According to PBEsol+DMFT at 600 K with a fixed double counting, titanium cobalt phosphide (TiCoP) (space group Pnma, No. 62) (double counting: fixed, kelvin: 600) has a smaller of the magnetic-ion shares of the valence and conduction band edge states in DMFT, taken as 0 when no gap exists or a wide band sets it of 0.0 %.
At the PBEsol+DMFT at 600 K level, CrCl (space group I-4m2) (double counting: following, kelvin: 600) shows a smaller of the magnetic-ion shares of the valence and conduction band edge states in DMFT, taken as 0 when no gap exists or a wide band sets it of 0.0 % and a mean persistent Cr moment (DMFT) of 4.8 μ_B.
According to PBEsol+DMFT at 600 K with a fixed double counting, yttrium manganese iron sulfide (YMnFe4S4) (space group P2/m, No. 10) (double counting: fixed, kelvin: 600) has a smaller of the magnetic-ion shares of the valence and conduction band edge states in DMFT, taken as 0 when no gap exists or a wide band sets it of 0.0 %.
At the PBEsol+DMFT at 600 K level, MnP2O6 (space group C2/c) (double counting: following, kelvin: 600) shows a smaller of the magnetic-ion shares of the valence and conduction band edge states in DMFT, taken as 0 when no gap exists or a wide band sets it of 0.0 % and a mean persistent Mn moment (DMFT) of 4.9 μ_B.
According to PBEsol+DMFT at 600 K, rhombohedral TiF3 (space group R-3c, No. 167) (double counting: following, kelvin: 600) has a smaller of the magnetic-ion shares of the valence and conduction band edge states in DMFT, taken as 0 when no gap exists or a wide band sets it of 93 %.
According to PBEsol+DMFT at 600 K with U = 6.6 eV and a fixed double counting, zirconium iron arsenide (ZrFe4As2) (space group P4_2/mnm, No. 136) (u: 6.6, double counting: fixed, kelvin: 600) has a smaller of the magnetic-ion shares of the valence and conduction band edge states in DMFT, taken as 0 when no gap exists or a wide band sets it of 0.0 %.
According to PBEsol+DMFT at 600 K with U = 7.1 eV and a fixed double counting, manganese boride (Mn3B10) (space group C2/m, No. 12) (u: 7.1, double counting: fixed, kelvin: 600) has a smaller of the magnetic-ion shares of the valence and conduction band edge states in DMFT, taken as 0 when no gap exists or a wide band sets it of 0.0 %.
According to PBEsol+DMFT at 600 K, RuVO4 (space group Cc) (double counting: following, kelvin: 600) has a smaller of the magnetic-ion shares of the valence and conduction band edge states in DMFT, taken as 0 when no gap exists or a wide band sets it of 0.0 %.
At the PBEsol+DMFT at 600 K level, Rb3VF5 (space group P4/mmm) (double counting: following, kelvin: 600) shows a smaller of the magnetic-ion shares of the valence and conduction band edge states in DMFT, taken as 0 when no gap exists or a wide band sets it of 0.0 %.
At the PBEsol+DMFT at 600 K with a fixed double counting level, vanadium antimonide (VSb) (space group Cmcm, No. 63) (double counting: fixed, kelvin: 600) shows a smaller of the magnetic-ion shares of the valence and conduction band edge states in DMFT, taken as 0 when no gap exists or a wide band sets it of 0.0 %.
At the PBEsol+DMFT at 600 K level, copper chromium fluoride (CuCrF6) (space group R-3, No. 148) (double counting: following, kelvin: 600) shows a smaller of the magnetic-ion shares of the valence and conduction band edge states in DMFT, taken as 0 when no gap exists or a wide band sets it of 77 %.
According to PBEsol+DMFT at 600 K with a fixed double counting, L10 martensite GaFeNi2 (double counting: fixed, kelvin: 600) has a smaller of the magnetic-ion shares of the valence and conduction band edge states in DMFT, taken as 0 when no gap exists or a wide band sets it of 0.0 %.
According to PBEsol+DMFT at 600 K, MnLiBO3 (space group P-6, No. 174) (double counting: following, kelvin: 600) has a smaller of the magnetic-ion shares of the valence and conduction band edge states in DMFT, taken as 0 when no gap exists or a wide band sets it of 0.0 % and a mean persistent Mn moment (DMFT) of 4.8 μ_B.
At the PBEsol+DMFT at 600 K with a fixed double counting level, Co3PdN (space group Pm-3m) (double counting: fixed, kelvin: 600) shows a smaller of the magnetic-ion shares of the valence and conduction band edge states in DMFT, taken as 0 when no gap exists or a wide band sets it of 0.0 %.
According to PBEsol+DMFT at 600 K with a fixed double counting, iron zinc carbide (Fe7ZnC) (space group I-4m2, No. 119) (double counting: fixed, kelvin: 600) has a smaller of the magnetic-ion shares of the valence and conduction band edge states in DMFT, taken as 0 when no gap exists or a wide band sets it of 0.0 %.
According to PBEsol+DMFT at 600 K, MnHPO4 (space group Cc, No. 9) (double counting: following, kelvin: 600) has a smaller of the magnetic-ion shares of the valence and conduction band edge states in DMFT, taken as 0 when no gap exists or a wide band sets it of 0.0 % and a mean persistent Mn moment (DMFT) of 4.9 μ_B.
At the PBEsol+DMFT at 600 K with a fixed double counting level, CoNi2In3 (space group Cmmm) (double counting: fixed, kelvin: 600) shows a smaller of the magnetic-ion shares of the valence and conduction band edge states in DMFT, taken as 0 when no gap exists or a wide band sets it of 0.0 %.
At the PBEsol+DMFT at 600 K level, K2CrCl4 (space group P4/mmm) (double counting: following, kelvin: 600) shows a smaller of the magnetic-ion shares of the valence and conduction band edge states in DMFT, taken as 0 when no gap exists or a wide band sets it of 71 % and a mean persistent Cr moment (DMFT) of 4.0 μ_B.
At the PBEsol+DMFT at 600 K level, barium vanadium hydride (BaV2H6) (space group Fd-3m, No. 227) (double counting: following, kelvin: 600) shows a smaller of the magnetic-ion shares of the valence and conduction band edge states in DMFT, taken as 0 when no gap exists or a wide band sets it of 81 %.
According to PBEsol+DMFT at 600 K with a fixed double counting, rubidium cobalt manganese oxide (Rb2CoMnO4) (space group I-4, No. 82) (double counting: fixed, kelvin: 600) has a smaller of the magnetic-ion shares of the valence and conduction band edge states in DMFT, taken as 0 when no gap exists or a wide band sets it of 0.0 %.
At the PBEsol+DMFT at 600 K with a fixed double counting level, YMgCo4 (space group F-43m) (double counting: fixed, kelvin: 600) shows a smaller of the magnetic-ion shares of the valence and conduction band edge states in DMFT, taken as 0 when no gap exists or a wide band sets it of 0.0 %.
At the PBEsol+DMFT at 600 K level, manganese technetium oxide (MnTcO3) (space group R-3, No. 148) (double counting: following, kelvin: 600) shows a smaller of the magnetic-ion shares of the valence and conduction band edge states in DMFT, taken as 0 when no gap exists or a wide band sets it of 63 %.
According to PBEsol+DMFT at 600 K with a fixed double counting, intermetallic V2ReMn (space group Fm-3m, No. 225) (double counting: fixed, kelvin: 600) has a smaller of the magnetic-ion shares of the valence and conduction band edge states in DMFT, taken as 0 when no gap exists or a wide band sets it of 0.0 % and a mean persistent Mn moment (DMFT) of 0.3 μ_B.
At the PBEsol+DMFT at 600 K level, cubic perovskite MnKCl3 shows a smaller of the magnetic-ion shares of the valence and conduction band edge states in DMFT, taken as 0 when no gap exists or a wide band sets it of 32 % and a mean persistent Mn moment (DMFT) of 4.8 μ_B.
At the PBEsol+DMFT at 600 K with a fixed double counting level, lutetium manganese silicide (LuMn4Si2) (space group Cmmm, No. 65) (double counting: fixed, kelvin: 600) shows a smaller of the magnetic-ion shares of the valence and conduction band edge states in DMFT, taken as 0 when no gap exists or a wide band sets it of 0.0 %.
According to PBEsol+DMFT at 600 K with J = 0.45 eV, Li3CaMnN3 (space group R-3) (j: 0.45, double counting: following, kelvin: 600) has a smaller of the magnetic-ion shares of the valence and conduction band edge states in DMFT, taken as 0 when no gap exists or a wide band sets it of 0.0 %.
According to PBEsol+DMFT at 600 K, aluminum chromium fluoride (AlCrF6) (space group R-3, No. 148) (double counting: following, kelvin: 600) has a smaller of the magnetic-ion shares of the valence and conduction band edge states in DMFT, taken as 0 when no gap exists or a wide band sets it of 87 % and a mean persistent Cr moment (DMFT) of 2.9 μ_B.
According to PBEsol+DMFT at 600 K, epsilon-FeO(OH) (space group Pmn21) (double counting: following, kelvin: 600) has a smaller of the magnetic-ion shares of the valence and conduction band edge states in DMFT, taken as 0 when no gap exists or a wide band sets it of 40 %.
According to PBEsol+DMFT at 600 K with a fixed double counting, lithium magnesium manganese telluride (LiMg3Mn2Te6) (space group P1, No. 1) (double counting: fixed, kelvin: 600) has a smaller of the magnetic-ion shares of the valence and conduction band edge states in DMFT, taken as 0 when no gap exists or a wide band sets it of 0.0 %.
According to PBEsol+DMFT at 600 K with a fixed double counting, cobalt palladium selenide (CoPd2Se2) (space group Ibam, No. 72) has a smaller of the magnetic-ion shares of the valence and conduction band edge states in DMFT, taken as 0 when no gap exists or a wide band sets it of 0.0 %.
At the PBEsol+DMFT at 600 K with a fixed double counting level, manganese cobalt iridium silicide (MnCoIrSi) (space group F-43m, No. 216) (double counting: fixed, kelvin: 600) shows a smaller of the magnetic-ion shares of the valence and conduction band edge states in DMFT, taken as 0 when no gap exists or a wide band sets it of 0.0 %.
According to PBEsol+DMFT at 600 K, Z-phase TaCrN (space group P4/nmm, No. 129) (double counting: following, kelvin: 600) has a smaller of the magnetic-ion shares of the valence and conduction band edge states in DMFT, taken as 0 when no gap exists or a wide band sets it of 0.0 %.